When Na₂CaP₂S₆·8H₂O [C2/c] is calculated with r²SCAN+rVV10, the K_0 is 29 GPa.